Ag2MgSiTe4 (space group #121), Cr_Si by the study of a defect (r2SCAN+rVV10, along one configuration coordinate) -> full width at half-maximum (FWHM) of the defect-related PL band at 300 K 0.22 eV, Huang–Rhys parameter S of the defect center 12.3
Al2CS (space group #122), Ag_Al by the study of a defect (r2SCAN, along one configuration coordinate) -> full width at half-maximum (FWHM) of the defect-related PL band at 300 K 0.33 eV, Huang–Rhys parameter S of the defect center 5.6